Compound & Space group & Case & observed & Theory & Remark & Result \\
\hline
C12H12Sb2S2 & P-1 & at 3 GPa & - & HSE06+D3 & - & ρ 2.528 g/cm^3; average nearest-neighbor distance ⟨d$_{NN}$⟩ 1.243 angstrom; average of the 2 shortest interatomic distances from the Sb site 2.047 angstrom \\
Ni$_2$SiTe$_4$ & #164 & - & - & r2SCAN+rVV10 & - & ρ 7.10 g/cm^3; decomposition energy (negative if stable) 28 meV per atom; cohesive energy per atom 3.74 eV atom⁻¹; DOS at E$_F$ 0.44 per eV per atom \\
N$_2$NiZr & #156 & - & - & DFT-r2SCAN & - & ρ 6.08 g/cm^3; cohesive energy per atom 5.86 eV atom⁻¹; DOS at E$_F$ 0.307 per eV per atom \\
Se$_{83}$Sb$_{17}$ glass & - & - & - & r2SCAN+rVV10 & a learned potential made the glass & mass density 4.707 g/cm^3; E$_{form}$ -0.00893 eV atom⁻¹ \\
Ag7CuF12 & R-3 & - & - & DFT-r2SCAN & - & ρ 6.09 g/cm^3 \\
F$_3$Nb$_2$O$_3$ & #164 & - & - & r2SCAN+rVV10 & - & ρ 3.57 g/cm^3; decomposition energy (negative if stable) 40 meV per atom; cohesive energy per atom 6.20 eV atom⁻¹; DOS at E$_F$ 0.24 per eV per atom \\
Se$_{61}$As$_{29}$Ge$_{10}$ glass & - & - & - & a learned potential & - & mass density 4.114 g/cm^3; atomic density 32.111 atoms/nm³; ⟨r⟩ 2.498 \\
Al$_2$O$_3$–SiO$_2$–HfO$_2$–Ta$_2$O$_5$ glass (30.9 mol% Al$_2$O$_3$, 30.2 mol% SiO$_2$, 25.9 mol% HfO$_2$, 12.9 mol% Ta$_2$O$_5$) & - & - & - & r2SCAN+rVV10 & a learned potential made the glass & mass density 5.23 g/cm^3 \\
Ga$_2$Lu$_3$O$_{18}$ScSr$_9$ & #147 & - & - & DFT-r2SCAN & - & ρ 6.33 g/cm^3; decomposition energy (negative if stable) 25 meV per atom; cohesive energy per atom 5.86 eV atom⁻¹ \\
Co$_8$Pd & #139 & - & - & DFT-r2SCAN & - & ρ 9.38 g/cm^3; cohesive energy per atom 4.62 eV atom⁻¹; DOS at E$_F$ 0.69 per eV per atom \\
LiMnO2 & C2/c & - & LiMnO2 (orthorhombic, Pmmn): density 4.2 g/cm³ & r2SCAN+U & - & ρ 4.22 g/cm^3; decomposition energy (negative if stable) 39 meV per atom \\
Ni$_{71}$Cu$_{20}$Si$_9$ glass & - & - & - & DFT-r2SCAN & a learned potential made the glass & mass density 8.618 g/cm^3; ⟨CN⟩ 12.2; mean bond distance 2.481 angstrom; E$_{form}$ -0.003 eV atom⁻¹ \\
Cu$_2$O$_4$Tl & #88 & - & - & r2SCAN+U+rVV10 & - & ρ 8.68 g/cm^3 \\
monoclinic molybdenum dioxide & #14 & - & density 6.58 g/cm³ (tugarinovite, calculated from X-ray cell), cohesive energy 6.03 eV per atom (heats of formation) & DFT-r2SCAN & - & ρ 6.47 g/cm^3; cohesive energy per atom 5.88 eV atom⁻¹; DOS at E$_F$ 0.16 per eV per atom \\
Al$_2$Sr$_3$ & #65 & - & - & DFT-r2SCAN & - & ρ 2.74 g/cm^3 \\
Zn5Ga12O2N14 & Pnnm & - & - & DFT-r2SCAN & - & ρ 6.02 g/cm^3; decomposition energy (negative if stable) 71 meV per atom; cohesive energy per atom 4.07 eV atom⁻¹ \\
CoFeGa & #164 & - & - & DFT-r2SCAN & - & ρ 8.54 g/cm^3; decomposition energy (negative if stable) 75 meV per atom; cohesive energy per atom 4.21 eV atom⁻¹; DOS at E$_F$ 0.44 per eV per atom \\
AgO$_2$Tl & #166 & - & - & DFT-r2SCAN & - & ρ 8.78 g/cm^3; decomposition energy (negative if stable) -8 meV per atom; cohesive energy per atom 3.21 eV atom⁻¹ \\
Nb4O5 & I4/m & - & - & DFT-r2SCAN & - & ρ 7.57 g/cm^3; decomposition energy (negative if stable) 312 meV per atom; cohesive energy per atom 6.55 eV atom⁻¹; DOS at E$_F$ 0.33 per eV per atom \\
BaGa7 & C2/m & - & - & DFT-r2SCAN & elastically unstable & ρ 5.97 g/cm^3 \\
bismuth indate (BiInO$_3$) & #4 & - & - & r2SCAN+rVV10 & - & ρ 8.02 g/cm^3; cohesive energy per atom 4.35 eV atom⁻¹ \\
Al$_2$C$_3$Nb & #164 & - & - & r2SCAN+rVV10 & - & ρ 4.50 g/cm^3; decomposition energy (negative if stable) 77 meV per atom; cohesive energy per atom 6.51 eV atom⁻¹; DOS at E$_F$ 0.13 per eV per atom \\
Nb$_9$O$_{25}$V & #2 & - & - & r2SCAN+rVV10 & - & ρ 5.21 g/cm^3; decomposition energy (negative if stable) 12 meV per atom; cohesive energy per atom 6.77 eV atom⁻¹ \\
F$_{64}$Si$_{15}$W & #215 & - & - & rev-vdW-DF2 & - & ρ 2.36 g/cm^3; decomposition energy (negative if stable) 34 meV per atom \\